Within r2SCAN meta-GGA, L12 TiPd<sub>3</sub> (ε<sub>biax</sub> = +1.5% in the (111) plane, all other strains zero) is found to have an average electron speed at the Fermi level of 2.163 10⁵ m/s, an energy difference ΔE with respect to the unstrained lattice of 9.308 meV per atom and a mean in-plane normal stress in the tension-positive convention of 6.455 GPa. Interstitial Cs in CsTaB2O6 (Pmn21) was studied in r2SCAN with HSE06 band edges (remark: further charges may be stable), where its ε(+/0) − E<sub>v</sub> equals 4.48 eV and its E<sub>c</sub> − ε(+/0) equals 0.45 eV. Within r2SCAN, harmonic, Ba2Pt2ZnIn (P-4m2) is found to have a min ω<sub>opt</sub>(Γ) (r2SCAN, < 0 if imaginary) of 54 1/cm, a maximum Γ-point phonon frequency ω<sub>max</sub> (r²SCAN, no non-analytic term correction) of 157 1/cm, a lowest cell-doubling phonon frequency (r2SCAN, negative if imaginary) of 23 1/cm, a frequency of the most unstable phonon mode from r2SCAN (negative, or 0 if all modes are stable) of 0 1/cm, a highest lattice vibrational frequency from the r2SCAN meta-GGA of 160 1/cm and an average phonon frequency ⟨ω⟩ calculated with r2SCAN of 89 1/cm. Within r2SCAN+rVV10, La<sub>4</sub>InBiO (Cmcm, #63) is found to have a computed band gap including spin-orbit coupling of 0.00 eV. Within r2SCAN meta-GGA, CaSc<sub>4</sub>S<sub>6</sub> (Cmcm, #63) is found to have a principal EFG component V<sub>zz</sub> at the Ca site of 3.09 ×10²¹ V/m², an asymmetry parameter of the electric field gradient at Ca of 0.35, an absolute value of the nuclear quadrupole coupling constant of calcium of 3.05 MHz and a highest Ca NQR frequency of 0.645 MHz. HgZn3STe3 (R3m) was studied in Stillinger-Weber (force field), where its mean atomic volume equals 27 A^3/atom. Within r2SCAN+rVV10, the KBr(110)/RuAl(110) interface (remark: this method failed a lab check: a work of adhesion's change between two substrates) is found to have an ideal work of separation of 0.53 J m-2, a work of adhesion (limited to the metal's work of cohesion) of 0.53 J m-2 and a Young's contact angle of 144 deg. Within r2SCAN meta-GGA, La<sub>6</sub>ReO<sub>12</sub> (R-3, #148) is found to have a formation energy from the elements of -3.3 eV per atom. Within r2SCAN meta-GGA, the (001) surface of La5Ru2 (C2/c) (ending in La over La and Ru) is found to have a work function φ of 2.4 eV. Within r2SCAN meta-GGA, Co6NiAs4 (P-6m2) is found to have an elastic tensor component C<sub>11</sub> of 278 GPa, an elastic tensor component C<sub>12</sub> of 126 GPa, an elastic tensor component C<sub>13</sub> of 116 GPa, an elastic tensor component C<sub>33</sub> of 211 GPa and an elastic tensor component C<sub>44</sub> of 62.3 GPa. CaMg<sub>2</sub>(CO<sub>3</sub>)<sub>3</sub> (Cc, #9) was studied in r2SCAN meta-GGA, where its magnetic moment equals 0.0 Bohr magnetons per atom. Within r2SCAN + SOC, CoIr<sub>3</sub> (P4/mmm, #123) is found to have a magneto-crystalline anisotropy energy density K<sub>MCA</sub> of 6.08 MJ/m³, a magnetocrystalline anisotropy (MCA) of 2.0 meV per magnetic atom, a μ₀H_a of 36 T, a dimensionless magnetic hardness (κ) of 6.46, a theoretical (BH)_max of 36 kJ/m³ and a spin magnetization μ₀M of 0.43 T. Within r2SCAN meta-GGA, Na<sub>2</sub>LaPuS<sub>4</sub> (P2/m, #10) is found to have a mean atomic volume of 25 A^3/atom. Ti<sub>4</sub>RuS<sub>8</sub> (C2/m, #12) was studied in r2SCAN meta-GGA, where its ρλ along the worst axis equals 63.9 ×10⁻¹⁶ Ω m². Nb<sub>4</sub>C<sub>3</sub>S (P6<sub>3</sub>/mmc, #194) was studied in r2SCAN meta-GGA, where its ε<sub>2</sub> at 3 eV excluding the intraband (Drude) term equals 11 and its ε<sub>2</sub> at 5 eV excluding the intraband (Drude) term equals 10. CaMn<sub>4</sub>O<sub>8</sub> (P2<sub>1</sub>/c, #14) was studied in r2SCAN+U, where its theoretical density equals 4.53 g/cm³ and its energy relative to competing phases equals -4 meV per atom. Within vdW-DF-cx, SmCrO3 (Pnma) (remark: 4f moments left out) is found to have a m<sub>spin</sub>(Cr) of 2.21 μ_B. Ni<sub>7</sub>GaSb<sub>2</sub>As<sub>2</sub> (I4/mmm, #139) was studied in r2SCAN meta-GGA, where its 4p-projected electron count per As site in the occupied bands equals 3.7 and its DOS-weighted average of E − E<sub>F</sub> over occupied As 4p states equals -3.77 eV. Within r2SCAN meta-GGA, Ti<sub>3</sub>Pd<sub>2</sub> (P4/mmm, #123) is found to have an elastic tensor component C<sub>11</sub> of 245 GPa, an elastic tensor component C<sub>12</sub> of 65.6 GPa, an elastic tensor component C<sub>13</sub> of 134 GPa, an elastic tensor component C<sub>33</sub> of 215 GPa, an elastic tensor component C<sub>44</sub> of 80.5 GPa and an elastic tensor component C<sub>66</sub> of 27.5 GPa. Within r2SCAN meta-GGA, Li<sub>2</sub>AlO(BO<sub>3</sub>) (P2<sub>1</sub>/c, #14) (T = 600 K) is found to have an a-axis lattice thermal conductivity of a single 100 nm grain of 2.5 W/mK, a lattice thermal conductivity along the b axis within a single 100 nm grain of 3.9 W/mK and a lattice thermal conductivity along the c axis within a single 100 nm grain of 3.1 W/mK. Cd2AlPO2 (Cmc21) was studied in r2SCAN meta-GGA, where its formation energy from the elements equals -1.3 eV per atom. ThBiSb (Pnma, #62) was studied in r2SCAN+rVV10, where its theoretical density equals 10.20 g/cm³, its energy relative to competing phases equals 48 meV per atom, its cohesion energy equals 4.69 eV per atom and its N(E<sub>F</sub>) equals 0.10 per eV per atom. Experiment gives Cr on Si a Schottky barrier for electrons of 0.61 eV (300 K, n-type, approximate) and a Schottky barrier for holes of 0.5 eV (thick diode, I-V). Within r2SCAN+rVV10 with HSE06 band edges, the Cr(100) [Im-3m]/Si(100) [Fd-3m] interface (remark: this method failed a lab check: a barrier's change between two metals on one substrate) is found to have an n-SBH of 0.62 eV and a p-SBH of 0.50 eV. manganese disulfate (Mn(SO<sub>4</sub>)<sub>2</sub>) (R3, #146) was studied in r2SCAN+U, where its magnetic transition temperature (MFA) equals 68 K and its Weiss temperature θ<sub>W</sub> equals 57 K.